Calculated properties

Task: estimate the Ziman's formula (on r2SCAN's electron-phonon coupling, with PBEsol's spin-orbit correction) result for WP in P-6m2 (spin-orbit: if heavy).
Answer: relative increase in electron-phonon resistivity with temperature at 300 K in r²SCAN (spin-orbit correction included, if any) 0.392 % per K

Task: estimate the Ziman's formula (on r2SCAN's electron-phonon coupling, with PBEsol's spin-orbit correction) result for Ta in Im-3m.
Answer: relative increase in electron-phonon resistivity with temperature at 300 K in r²SCAN (spin-orbit correction included, if any) 0.349 % per K